MgTaRu$_2$ (Fm-3m, cubic) | SCAN | density of states within about 0.2 eV of the Fermi level: 0.717 states/eV per atom | mean Fermi velocity: 4.218 10⁵ m/s